sodium yttrium hafnium sulfide (Na2Y2HfS6) [C2/m, #12]
functional: r2SCAN meta-GGA
hull distance: 11 meV atom⁻¹
cohesive energy: 5.18 eV per atom
density ρ: 3.78 g/cm³
spin-orbit-corrected formation energy per atom: -2.042 eV per atom

C12H10BrCuN6 [P-1, #2]
functional: r²SCAN+rVV10
hull distance: 255 meV atom⁻¹
cohesive energy: 4.98 eV per atom
density ρ: 2.06 g/cm³

sodium lithium manganese oxide (NaLi2MnO4) [Pmn2_1, #31]
functional: r²SCAN+U
hull distance: 46 meV atom⁻¹
density ρ: 2.86 g/cm³

Au3AsS3 [R3c, #161]
functional: r2SCAN meta-GGA
hull distance: 25 meV atom⁻¹
cohesive energy: 3.26 eV per atom
density ρ: 8.14 g/cm³
spin-orbit-corrected formation energy per atom: -0.100 eV per atom

barium calcium zinc selenide (BaCa2ZnSe4) [Cmcm, #63]
functional: r²SCAN+rVV10
hull distance: 35 meV atom⁻¹
cohesive energy: 4.34 eV per atom
density ρ: 4.61 g/cm³

scandium neptunium oxide (Sc2NpO6) [P4_2/mnm, #136]
functional: r2SCAN meta-GGA
hull distance: 0.0 meV atom⁻¹
cohesive energy: 6.78 eV per atom
density ρ: 6.12 g/cm³
spin-orbit-corrected formation energy per atom: -3.537 eV per atom

LiAg2AsBr6 [R3, #146]
functional: r²SCAN+rVV10
hull distance: 39 meV atom⁻¹
cohesive energy: 2.67 eV per atom
density ρ: 4.89 g/cm³

silver chromium fluoride (Ag2CrF8) [P-1, #2]
functional: r2SCAN meta-GGA
hull distance: 55 meV atom⁻¹
cohesive energy: 3.40 eV per atom
density ρ: 4.99 g/cm³

cesium sodium chromium chloride (Cs2NaCrCl6) [P-3m1, #164]
functional: r²SCAN+U+rVV10
hull distance: 15 meV atom⁻¹
density ρ: 3.27 g/cm³

C8H5F3OS [P2_1/c, #14]
functional: r²SCAN+rVV10
hull distance: 290 meV atom⁻¹
cohesive energy: 5.02 eV per atom
density ρ: 1.70 g/cm³

PbFe2(P2O7)2 [P-1, #2]
functional: r²SCAN+U
hull distance: 0.0 meV atom⁻¹
density ρ: 4.26 g/cm³
spin-orbit-corrected formation energy per atom: -2.245 eV per atom

LaMgCrSnO6 [Pc]
functional: r²SCAN+U
hull distance: 136 meV atom⁻¹
density ρ: 6.13 g/cm³
spin-orbit-corrected formation energy per atom: -2.683 eV per atom